When Pd8Mo2V [C2/m, No. 12] is calculated with DFT (r2SCAN), the E_form is -0.12 eV per atom.

We ran OFR2 on Fe6Mo2CrSi3 [Immm, No. 71] (remark: doubtful: it includes the strain energy of another functional's geometry) and found that its E_form is -0.18 eV per atom.

When Ag4Pt3 [C2/m, No. 12] is calculated with DFT (r2SCAN), the E_form is -0.04 eV per atom.

When LaHgPb [P63mc] is calculated with OFR2 (remark: doubtful: it includes the strain energy of another functional's geometry), the E_form is -0.54 eV per atom.

When Ag2AtF·H2O [P21] is calculated with r²SCAN+rVV10, the E_form is -0.86 eV per atom.

When Li8Na2O5 [C2/m, No. 12] is calculated with DFT (r2SCAN), the E_form is -1.78 eV per atom.

When Cu3AgF7 [P-1, No. 2] is calculated with DFT (r2SCAN), the E_form is -1.64 eV per atom.

When UCa2S4 [Pbam, No. 55] is calculated with DFT (r2SCAN), the E_form is -2.16 eV per atom.

We ran DFT (r2SCAN) on BaEuZr2O6 [P4/mmm] and found that its E_form is -3.54 eV per atom.

We ran DFT (r2SCAN) on Al9WNbAg [Fmm2, No. 42] and found that its E_form is -0.15 eV per atom.

We ran DFT (r2SCAN) on IrRuZrHf [F-43m, No. 216] and found that its E_form is -0.84 eV per atom.

We ran PET-OMat-S (machine-learned potential) on Sn2ZrSe6 [C2/m, No. 12] (remark: doubtful: it includes the strain energy of another functional's geometry) and found that its E_form is -0.63 eV per atom.

When Au8Cr [I4/mmm, No. 139] is calculated with DFT (r2SCAN), the E_form is -0.04 eV per atom.

We ran DFT (r2SCAN) on IrNi3La4 [Pmm2, No. 25] and found that its E_form is -0.41 eV per atom.

When ZnMgK2F6 [P4/mmm, No. 123] is calculated with DFT (r2SCAN), the E_form is -3.21 eV per atom.

We ran r²SCAN+rVV10 on AcLa3Cs4Te8 [R-3m, No. 166] and found that its E_form is -1.76 eV per atom.